compound	symmetry	functional	unit cell volume [Å³]	number of formula units Z
Ni2ZnIn	Fm-3m	r2SCAN	213.9	4